Calculated properties

* orthorhombic Li4V(BO3)2 (Pnnm): hybrid DFT (HSE06) largest absolute integrated magnetization in any V atomic sphere 2.34 μ_B
* KPrF4 (Pnma): r2SCAN shifted to the HSE06 gap (remark: 4f levels left out) energy at which direct absorption first reaches 1 per micrometre 9.49 eV, theoretical absorption onset energy minus bandgap 0.07 eV, energy at which direct absorption first reaches 10 per micrometre 9.96 eV, α_direct at λ = 589 nm 0.00 per μm, ideal solar cell efficiency η (thickness L = 0.5 μm, direct absorption) 0.0 %
* orthorhombic RhPd5Pt6 (Immm): DFT (r2SCAN) mean Rh spin moment together with the spin it induces in its surroundings 1.19 μ_B
* monoclinic Zn2FeTa2O8 (C2/c): r2SCAN+U formation energy relative to the convex hull 13 meV/atom, mass density 7.60 g/cm^3, formation energy with SOC -2.496 eV/atom
* Zr3Co6Si2 (Im-3m): DFT (r2SCAN) volume per atom 13.6 Å3/atom
* CeCuSe2 (P21/c): DFT (r2SCAN) 300 K effective density of valence-band states N_V 1e+20 cm^-3, ΔE to next VB (same spin) 0.00 eV, energy distance to the opposite-spin VBM 0.49 eV
* SnSbO2Br (Cmcm): r2SCAN shifted to the HSE06 gap long-wavelength index of refraction 2.46, ε_∞ 6.03, n(589 nm) 2.61, double refraction at long wavelengths 0.142, refractive-index anisotropy at 589 nm 0.152, energy at which direct absorption first reaches 1 per micrometre 2.77 eV
* triclinic La2GeO4(CO3) (P-1): DFT (r2SCAN) C45 8.4 GPa, C46 6.0 GPa, C56 -1.0 GPa
* tetragonal RuRhPd (P4/nmm): DFT (r2SCAN) electric field gradient V_zz at Pd 0.27 ×10²¹ V/m², asymmetry parameter of the electric field gradient at Pd 0.00, absolute value of the nuclear quadrupole coupling constant of palladium 4.31 MHz, maximum palladium nuclear quadrupole resonance (NQR) frequency 1.29 MHz
* cubic Rb2PdH6 (Fm-3m): DFT-PBEsol harmonic average of the effective mass of holes over crystal directions 3.514 m_e, G_H 7.34 GPa, E_VRH 18.97 GPa, c11 24.87 GPa, c12 10.45 GPa
* rhombohedral PdMgF6 (R-3), at the lattice parameters of PdZnF6: G0W0+BSE lowest bright exciton energy 4.099 eV
* Sn3P4 (P-43m): a fit to the RPA's screening (on r2SCAN's bands) range-separation parameter 1.20 Å⁻¹
* trigonal Pd2Zn3 (P-3m1), (0001) biaxial strain, ε_∥ = +3%, ε_⊥ = 0: DFT-PBEsol density of electronic states g(E) within roughly 0.2 eV on either side of the Fermi level 0.374 states/eV per atom, strain-induced change in total energy 19.65 meV/atom, avg. in-plane stress (+ = tension) 6.878 GPa
* triclinic C40H28N2NiO6 (P-1): r2SCAN+rVV10 μ_N 0.04 μ_B, μ_Ni 1.65 μ_B
* monoclinic MgZn7O8 (Cm), Cl on the O site, 2a site at x = 0.28, y = 0, z = 0.67, growth conditions giving the lowest defect formation energy: r2SCAN with HSE06 band edges (remark: further charges may be stable) ΔE_f(q = +1) with the Fermi energy at the VBM -1.73 eV
* KZn2(BO3)Cl2 (R32), F on O's site, in the growth that favours it most: r2SCAN with HSE06 band edges ΔE_f(q = +1) with the Fermi energy at the VBM -2.07 eV, ΔE_f(q = 0) with the Fermi energy at the VBM 2.27 eV, ΔE_f(q = -1) with the Fermi energy at the VBM 5.84 eV